First-principles data

## Th₂N₂S (P3̄m1, No. 164)
HSE results
volume of the unit cell (5 atoms): 96.02 Å³
volume per atom: 19.20 Å³

## 4H-Au (P63/mmc)
GGA-PBE results
conventional cell volume (4 atoms): 72.87 Å³
volume per atom: 18.22 Å³